Simulation summary

| crystal | space group | case | method | result |
|---|---|---|---|---|
| rhombohedral ordered Sr0.5Ca0.5YIn2 | R-3m, #166 | - | r2SCAN meta-GGA | mean Bader charge (Sr) 1.24 e; mean Bader charge (Ca) 1.31 e; mean Bader charge (Y) 1.45 e; mean Bader charge (In) -1.36 e |
| Ba4SnTeI2 | P2/m | - | r2SCAN+rVV10 | interband ε2 (3 eV) 3.9; interband ε2 (5 eV) 4.5 |
| orthorhombic RaSrGa$_{4}$O$_{8}$ | Imm2 | - | r2SCAN + spin-orbit coupling | valence spin splitting 1 meV; conduction spin splitting 0.00 meV |
| orthorhombic Y$_{2}$FeC$_{4}$ | Ibam | - | r2SCAN meta-GGA | states at the Fermi level 0.025 per eV per atom |
| cubic BaCaSnBiO$_{6}$ | F$\bar{4}$3m | at 3 GPa | DFT-LDA | density of states within about 0.2 eV of the Fermi level 0.102 states/eV per atom |
| orthorhombic La$_{5}$Ni$_{2}$Au$_{2}$ | Cmce | - | r2SCAN meta-GGA | states at Fermi level with spin-orbit coupling 0.99 per eV per atom |
| Fr2Fe3S4 | Ibam | - | r2SCAN+rVV10 | field gradient Vzz (Fr) -18.3 ×10²¹ V/m²; field gradient's asymmetry (Fr) 0.12; field gradient Vzz (S) -2.67 ×10²¹ V/m²; field gradient's asymmetry (S) 0.67; quadrupole coupling size (S) 4.47 MHz; highest NQR line (S) 2.40 MHz |
| uzonite (tetraarsenic pentasulfide) | - | - | r2SCAN+rVV10 | mean Bader charge (As) 0.74 e; mean Bader charge (S) -0.59 e |
| trigonal NaMgMoF$_{6}$ | P$\bar{3}$1c | - | HSE06 hybrid DFT | sizes of the largest moments within atomic spheres (Mo) 1.76 μB |
| Fe14CoGa | Cmmm | - | r2SCAN meta-GGA | resistivity times mean free path along worst axis 14.4 ×10⁻¹⁶ Ω m²; spin polarisation of current 63 % |
| orthorhombic Sr$_{6}$BiSe$_{4}$ | Cmcm | - | r2SCAN+rVV10 | net spin moment (with spin-orbit coupling) 0.98 μB per formula unit |
| cubic CsPbF3 | Pm-3m | - | r2SCAN meta-GGA | electrons per atom (filled shells, Cs 5p) 5.9; band centre from the valence band top (filled shells, Cs 5p) -8.24 eV; electrons per atom (filled shells, Pb 6s) 1.9; band centre from the valence band top (filled shells, Pb 6s) -5.85 eV; electrons per atom (filled shells, Pb 6p) 0.7; band centre from the valence band top (filled shells, Pb 6p) -4.86 eV |